Calculated properties

r2SCAN+rVV10 gives Fe substituting for Zr in ZrO2 in Pca21 (1 in 8) a net spin moment of the cell of 4 μB and a largest spin moment on one atom of 3.201 μB.